Computed values

Crystal & Symmetry & Theory & EFG V$_{zz}$ (Ba) [×10²¹ V/m²] & Ba-site field-gradient asymmetry parameter & Size of the Ba NMR quadrupolar coupling C$_{Q}$ [MHz] & Highest nuclear quadrupole resonance frequency of barium [MHz] & EFG V$_{zz}$ (Ca) [×10²¹ V/m²] & Ca-site field-gradient asymmetry parameter \\
\hline
Ba3Ca2(PO4)3F & P63/m & r2SCAN & 10.6 & 0.27 & 60.4 & 30.6 & -3.32 & 0.00 \\